First-principles data

At the PBE+D3(BJ) level, WMoS4 (Cm) shows a volume of the unit cell (24 atoms) of 414.5 Å³.
According to HSE06, rhombohedral La2CoMn6Rh7O24 (R-3) has a unit cell volume (hexagonal axes, Z = 3) of 1241 Å³.
At the LDA level, monoclinic Ga2InN2Sb (Cm) shows a unit cell volume (Z = 2) of 201.5 Å³.
At the PET-MAD-S 1.6 (machine-learned potential) level, β-trilithium vanadate shows a unit-cell volume (16 atoms) of 167.8 Å³.